Calculations on PdS2 monolayer/Tl(0001) with r2SCAN+rVV10 yield an unrelaxed interfacial cleavage energy of 0.524 J/m², an equilibrium interlayer distance deq of 2.79 Å, a work function Φ of the contact of 3.61 eV and a vacuum level shift on adding the 2D layer of 0.780 eV.